Crystal  Symmetry  Case  Functional  Median mean free path (MFP) of heat-conducting phonons [nm]  v_median of heat-carrying phonons [km s⁻¹]  Median relaxation time τ of the heat carriers [ps]
FeSn(PO4)2  P21/m  at 300 K  r²SCAN+U  52  2.9  17